First-principles data

PET-OMAD-S (machine-learned potential) run on Li3PTe4 in P-43m finished: lowest optical phonon at the zone centre (negative if imaginary) = 33.93 cm⁻¹
r²SCAN+rVV10 run on Y4FeCl4 in C2/c finished: energy above hull = 37 meV/atom, cohesive energy = 4.68 eV/atom, density = 4.00 g/cm³
r²SCAN+rVV10 run on Y8Ge3Se3S in R-3m finished: reflectance (450 nm) = 34 %, reflectance (550 nm) = 35 %, reflectance (633 nm) = 38 %, reflectance (650 nm) = 37 %
r²SCAN+rVV10 with HSE06 band edges run on Pm-3m BaNbO3(100) on Fd-3m ZnRh2O4(100) (remark: this method failed a lab check: a barrier's change between two metals on one substrate) finished: electron barrier = 0.849 eV, hole barrier = 2.09 eV